Simulation summary

| Compound | Space group | Case | Method | Remark | Result |
|---|---|---|---|---|---|
| Ca3AgAl3 | C2/m, no. 12 | - | r²SCAN | - | absorption of a small sphere in water (400 to 700 nm) 29 μm²/μm³; absorption of a small sphere in water (700 to 1350 nm) 5.9 μm²/μm³ |
| bilayer with magnesium hydroxide on top of MoSTe | - | - | r2SCAN+rVV10 with HSE06 band edges | this method failed a lab check: barrier for holes | hole barrier from the lower sheet into the upper 0.962 eV |
| Ba2ZnSbP | P2_1/m, no. 11 | - | HSE06 + spin-orbit coupling | - | undoped Seebeck coefficient (best conducting, 600 K) 507 μV/K; undoped Seebeck coefficient (best conducting, 900 K) 325 μV/K; undoped Seebeck coefficient (second, 900 K) -29 μV/K; undoped Seebeck coefficient (third, 600 K) -354 μV/K; undoped Seebeck coefficient (third, 900 K) -309 μV/K |
| Lu2Ti2O7 | C2/m | +3% uniaxial strain along [001] | r²SCAN | - | energy relative to the unstrained cell 5.137 meV/atom; uniaxial stress, positive in tension 3.942 GPa |
| MoO2F2 | Cmcm | holes | HSE06 + spin-orbit coupling | - | highest power factor over relaxation time (300 K) 15 ×10¹⁰ W/(m K² s); highest power factor over relaxation time (600 K) 29 ×10¹⁰ W/(m K² s); highest power factor over relaxation time (900 K) 42 ×10¹⁰ W/(m K² s) |
| AgSbTe | Pnma, no. 62 | (201) facet | r2SCAN+rVV10 | perhaps lowered by a distortion | surface energy 0.35 J/m² |
| orthorhombic gadolinium pyrosilicate | Pnma, no. 62 | (100) facet, 2 O termination above Si | r²SCAN | - | filled surface states above valence top 0.76 eV; tensile surface stress averaged over directions 1.2 N/m |
| SmAu2In | Fm-3m | - | r²SCAN | - | elastic constant (C11) 118 GPa; elastic constant (C12) 87.3 GPa; elastic constant (C44) 27.2 GPa |
| HfNiCuIn | F-43m, no. 216 | - | LDA | - | lowest optical phonon at the zone centre (negative if imaginary) 135.2 cm⁻¹ |
| Ba2Bi2O2Te3 | C2/m, no. 12 | - | r2SCAN+D3(BJ) | - | calculated band gap 1.52 eV |
| MnTi(BO3)2 | R-3, no. 148 | - | r2SCAN+U | - | formation energy -2.76 eV per atom |
| Na7BiMg2HgTeO12 | P2, no. 3 | temperature: 300 | HSE06 | - | lattice thermal conductivity along c at 300 K by the Boltzmann equation in HSE06 1.85 W/(m K) |